Computed values

GdBr2F (P63/mmc) by HSE06 -> calculated layer band gap 5.02 eV
Ca2IrZn (R3m) by r2SCAN+rVV10 -> calculated layer band gap 0.00 eV
MnS2 (manganese disulfide) (C2/m) by HSE06 -> calculated layer band gap 0.97 eV
CoWTeO6 (P21212) by r2SCAN+U+rVV10 -> calculated layer band gap 3.36 eV, calculated layer least direct gap 3.64 eV, calculated layer band gap with spin-orbit coupling 3.32 eV